[r2SCAN meta-GGA] Sc6C2ON2 (C2/m): electron population outside the atomic regions per formula unit = 0.58
[r2SCAN meta-GGA] AuNi6La12 (Im-3): electron population outside the atomic regions per formula unit = 0.45
[r2SCAN meta-GGA] SnRh6La12 (Im-3): electron population outside the atomic regions per formula unit = 0.47
[r²SCAN+rVV10] Sr4S3 (R-3m): electron population outside the atomic regions per formula unit = 0.81
[r2SCAN meta-GGA] AuPtRhBa6 (P-31c): electron population outside the atomic regions per formula unit = 0.13
[r2SCAN meta-GGA] AuAgSc3 (Cmcm): electron population outside the atomic regions per formula unit = 0.24
[r2SCAN meta-GGA] Zr2B (R3m): electron population outside the atomic regions per formula unit = 0.05
[r2SCAN meta-GGA] Ga6Ba5 (P6_3/mcm): electron population outside the atomic regions per formula unit = 0.20
[r2SCAN meta-GGA] La4YN4 (C2/m): electron population outside the atomic regions per formula unit = 0.18
[r2SCAN meta-GGA] Er5Si3 (P6_3/mcm): electron population outside the atomic regions per formula unit = 0.14